DFT results

According to HSE06 hybrid DFT, N<sub>3</sub>Sc<sub>2</sub>Ti (#139) has a lowest ω<sub>opt</sub>(Γ) (< 0 if imaginary) of 250.8 cm-1.
At the r2SCAN meta-GGA level, a B<sub>2</sub>Ir<sub>2</sub>Y(0 0 1) slab (#70) (top layer YB<sub>2</sub>, then 2 Ir) shows a vacuum work function of 3.44 eV.